crystal	space group	method	remark	result	expt.
VW	P4/nmm	PBEsol+DMFT	-	Sommerfeld parameter γ 4.866 mJ/(mol K²)	-
rhombohedral YAgZn17	R3m	DFT (r2SCAN)	-	energy above the convex hull 34 meV atom⁻¹; cohesive energy 1.81 eV per atom; N(E_F) 0.25 per eV per atom; γ_band 11.2 mJ/(mol K²); ρ_calc 7.42 g/cm^3	-
A15 Cr3Ge	-	PBEsol+DMFT	-	Sommerfeld parameter γ 9.232 mJ/(mol K²)	-
tetragonal K3PtH5	P4/mbm	DFT (r2SCAN)	-	vibrational entropy S_vib at T = 50 K 37.8 J/(mol K); vibrational entropy S_vib at T = 100 K 90.9 J/(mol K); vibrational entropy S_vib at T = 200 K 163.8 J/(mol K); vibrational entropy S_vib at T = 298 K 216.9 J/(mol K); vibrational entropy S_vib at T = 600 K 330.3 J/(mol K); vibrational entropy S_vib at T = 1000 K 429.3 J/(mol K)	-
Nb2CAs MAX phase	-	r2SCAN with the coupling to phonons	-	electronic heat capacity coefficient γ_el (r2SCAN functional) 4.49 mJ/(mol K²)	Sommerfeld coefficient = 4.72 mJ/(mol K²) (MAX phase, low-temperature heat capacity)
orthorhombic Mg7Pd2In2	Immm	DFT (r2SCAN)	-	energy above the convex hull 36 meV atom⁻¹; cohesive energy 2.60 eV per atom; N(E_F) 0.28 per eV per atom; γ_band 7.4 mJ/(mol K²); ρ_calc 4.61 g/cm^3	-
Ta4W3Cr	P4/mmm	DFT (r2SCAN)	-	energy above the convex hull 46 meV atom⁻¹; cohesive energy 7.44 eV per atom; N(E_F) 0.73 per eV per atom; γ_band 13.76 mJ/(mol K²); ρ_calc 16.84 g/cm^3; heat of formation with spin-orbit effects included -0.037 eV per atom	-
Gd2Cu2Tl	Cmmm	DFT (r2SCAN)	-	energy above the convex hull 0.0 meV atom⁻¹; cohesive energy 3.90 eV per atom; N(E_F) 0.69 per eV per atom; γ_band 8.05 mJ/(mol K²); ρ_calc 9.75 g/cm^3; heat of formation with spin-orbit effects included -0.341 eV per atom	-
orthorhombic Sr3ZnCuO5	Imm2	PBEsol+DMFT	doubtful: the k-mesh, or the interpolation on it, may be too coarse	Sommerfeld parameter γ 1.71 mJ/(mol K²)	-
LaYAl4	F-43m	DFT (r2SCAN)	-	energy above the convex hull 28 meV atom⁻¹; cohesive energy 4.27 eV per atom; N(E_F) 0.81 per eV per atom; γ_band 11.52 mJ/(mol K²); ρ_calc 4.35 g/cm^3	-
hexagonal W2TiSe6	P-6m2	PBEsol+DMFT	-	Sommerfeld parameter γ 1.908 mJ/(mol K²)	-
Ca2Mg3Ir	P63/mmc	DFT (r2SCAN)	-	energy above the convex hull 70 meV atom⁻¹; cohesive energy 2.97 eV per atom; N(E_F) 0.72 per eV per atom; γ_band 10.20 mJ/(mol K²); ρ_calc 4.11 g/cm^3; heat of formation with spin-orbit effects included -0.219 eV per atom	-
Y2P4O13	C2221	DFT (r2SCAN)	-	vibrational entropy S_vib at T = 50 K 25 J/(mol K); vibrational entropy S_vib at T = 100 K 84 J/(mol K); vibrational entropy S_vib at T = 200 K 209 J/(mol K); vibrational entropy S_vib at T = 298 K 317 J/(mol K); vibrational entropy S_vib at T = 600 K 566 J/(mol K); vibrational entropy S_vib at T = 1000 K 785 J/(mol K)	-
orthorhombic Rh2CdZn3	Cmmm	PBEsol+DMFT	-	Sommerfeld parameter γ 4.332 mJ/(mol K²)	-
cubic Nd6TbTe8	Fm-3m	r2SCAN, harmonic, at constant volume	-	lattice specific heat at 298 K in the harmonic approximation (r2SCAN) 366 J/(mol K)	-
cubic La6Mg23Bi	Fm-3m	r2SCAN, quasi-harmonic to first order, at constant pressure, with the electrons' part, if any	-	r2SCAN-calculated heat capacity Cp at 300 K 735 J/(mol K)	-